DFT results

With r2SCAN+rVV10, we obtain for P4/mmm TaRu(111) on Fm-3m KF(100) (remark: this method failed a lab check: work of separation) a separation work of 0.940 J m-2.
Calculations on the orthorhombic AgCuS(100)/tetragonal BaCu2O2(112) interface with r2SCAN+rVV10 yield a separation work of 1.25 J m-2, a minimum distance across the interface d_min of 1.81 Å and an interface dipole (ID) of 1.02 eV.
Calculations on the tetragonal Hf3Ge2(110)/cubic AlSb(110) interface with r2SCAN+rVV10 (remark: this method failed a lab check: work of separation) yield a separation work of 2.17 J m-2.
With r2SCAN+rVV10, we obtain for the orthorhombic CaTiO3(010)/cubic GaP(100) interface, coincidence cell 2 a separation work of 1.36 J m-2, a minimum distance across the interface d_min of 1.87 Å and an interface dipole (ID) of -0.324 eV.
With r2SCAN+rVV10, we obtain for the fcc Au(111)/loellingite FeAs2(010) interface (remark: this method failed a lab check: work of separation) a separation work of 1.69 J m-2.
With r2SCAN+rVV10, we obtain for the hexagonal Na3As(0001)/cubic BaSnO3(100) interface a separation work of 1.72 J m-2, a minimum distance across the interface d_min of 2.29 Å and an interface dipole (ID) of -1.80 eV.
With r2SCAN+rVV10, we obtain for the cubic TaC(100)/L12 ScRh3(100) interface a separation work of 3.53 J m-2, a minimum distance across the interface d_min of 2.20 Å and a work function of TaC minus that of ScRh3 of -1.42 eV.
Calculations on I41/amd MoB(001) on F-43m AlP(110) with r2SCAN+rVV10 (remark: this method failed a lab check: work of separation) yield a separation work of 1.84 J m-2.
Calculations on the TiO2(101) [P4_2/mnm]/orthorhombic BaI2(001) interface with r2SCAN+rVV10 yield a separation work of 0.615 J m-2, a minimum distance across the interface d_min of 2.69 Å and an interface dipole (ID) of 0.494 eV.
Calculations on a film of K(110) on ruthenium diboride-structured OsB2(110) with r2SCAN+rVV10 yield an ideal work of separation (W_sep) of 1.45 J m-2, a work of adhesion (capped at twice the metal surface energy) of 0.26 J m-2, a contact angle of 0 ° and an interfacial separation of 2.53 Å.
With r2SCAN+rVV10, we obtain for the cubic LiCl(100)/trigonal PtS2(0001) interface a separation work of 0.227 J m-2, a minimum distance across the interface d_min of 3.19 Å and an interface dipole (ID) of -0.124 eV.
Calculations on the GaSe(0001) [P6_3/mmc]/rhombohedral Bi2Te3(0001) interface with r2SCAN+rVV10 yield a separation work of 0.21 J m-2, a minimum distance across the interface d_min of 3.73 Å and an interface dipole (ID) of -0.03 eV.
Calculations on the orthorhombic RbO(011)/tetragonal ScVO4(101) interface with r2SCAN+rVV10 yield a separation work of 0.898 J m-2, a minimum distance across the interface d_min of 2.01 Å and an interface dipole (ID) of -2.32 eV.
With r2SCAN+rVV10, we obtain for Cmcm TiSi2(010) on P63/mmc AlTi4N3(0001) a separation work of 5.13 J m-2, a minimum distance across the interface d_min of 2.58 Å and a work function of TiSi2 minus that of AlTi4N3 of 0.38 eV.
Calculations on the hexagonal AuSn(10-11)/cubic CdTe(100) interface with r2SCAN+rVV10 (remark: this method failed a lab check: work of separation) yield a separation work of 0.823 J m-2.
With r2SCAN+rVV10, we obtain for the tetragonal AgAlS2(101)/rhombohedral InGaZnO4(11-20) interface a separation work of 1.20 J m-2, a minimum distance across the interface d_min of 1.69 Å and an interface dipole (ID) of 1.29 eV.
Calculations on the rock-salt MgO(100)/cubic PbS(100) interface, coincidence cell 2 with r2SCAN+rVV10 yield a separation work of 0.465 J m-2, a minimum distance across the interface d_min of 2.74 Å and an interface dipole (ID) of -0.341 eV.
With r2SCAN+rVV10, we obtain for the orthorhombic PtGe2(101)/cubic AlSb(110) interface (remark: this method failed a lab check: work of separation) a separation work of 1.44 J m-2.
Calculations on the cubic ThN(100)/TiSi2(010) [Cmcm] interface with r2SCAN+rVV10 yield a separation work of 3.73 J m-2, a minimum distance across the interface d_min of 3.14 Å and a work function of ThN minus that of TiSi2 of -2.68 eV.
Calculations on the tetragonal Ta2Si(112)/hexagonal Ru(0001) interface with r2SCAN+rVV10 yield a separation work of 4.87 J m-2, a minimum distance across the interface d_min of 2.34 Å and a work function of Ta2Si minus that of Ru of -1.07 eV.
With r2SCAN+rVV10, we obtain for the perovskite LaRhO3(100)/cubic K2Se(110) interface a separation work of 1.03 J m-2, a minimum distance across the interface d_min of 2.53 Å and an interface dipole (ID) of 1.63 eV.
With r2SCAN+rVV10, we obtain for the rutile IrO2(110)/hexagonal AlN(10-10) interface (remark: this method failed a lab check: work of separation) a separation work of 2.17 J m-2.
With r2SCAN+rVV10, we obtain for R-3m CdCl2(0001) on Cmcm MgTi2O5(001) a separation work of 0.25 J m-2, a minimum distance across the interface d_min of 2.89 Å and an interface dipole (ID) of -0.26 eV.
With r2SCAN+rVV10, we obtain for the zircon-type ZrSiO4(110)/monoclinic Ga2O3(100) interface a separation work of 0.670 J m-2, a minimum distance across the interface d_min of 2.02 Å and an interface dipole (ID) of -0.110 eV.
With r2SCAN+rVV10, we obtain for P63/mmc Ho(0001) on R-3m RbNdO2(0001) (remark: this method failed a lab check: work of separation) a separation work of 0.24 J m-2.
Calculations on the hexagonal WN(10-12)/hexagonal Zr5Al3C(10-10) interface with r2SCAN+rVV10 yield a separation work of 4.02 J m-2, a minimum distance across the interface d_min of 2.53 Å and a work function of WN minus that of Zr5Al3C of -0.189 eV.
Calculations on the cubic CdS(110)/cubic InSb(110) interface with r2SCAN+rVV10 yield a separation work of 0.445 J m-2, a minimum distance across the interface d_min of 2.52 Å and an interface dipole (ID) of 0.470 eV.
With r2SCAN+rVV10, we obtain for the hexagonal GaN(11-20)/orthorhombic MoO3(100) interface a separation work of 0.814 J m-2, a minimum distance across the interface d_min of 2.00 Å and an interface dipole (ID) of -0.604 eV.
With r2SCAN+rVV10, we obtain for the body-centered tetragonal In(110)/tetragonal Ti5Si4(001) interface a separation work of 2.17 J m-2, a minimum distance across the interface d_min of 2.72 Å and a work function of In minus that of Ti5Si4 of 0.501 eV.
With r2SCAN+rVV10, we obtain for the rhombohedral RbLaO2(0001)/hexagonal Nd2O3(0001) interface a separation work of 0.215 J m-2, a minimum distance across the interface d_min of 3.45 Å and an interface dipole (ID) of -0.407 eV.
Calculations on the tetragonal TiAlN2(001) [rock salt (100)]/hexagonal Zr(10-11) interface with r2SCAN+rVV10 yield a separation work of 3.22 J m-2, a minimum distance across the interface d_min of 2.39 Å and a work function of TiAlN2 minus that of Zr of -2.21 eV.
Calculations on the cubic BaSnO3(100)/monoclinic Li3TaO4(001) interface with r2SCAN+rVV10 yield a separation work of 2.49 J m-2, a minimum distance across the interface d_min of 2.06 Å and an interface dipole (ID) of -0.248 eV.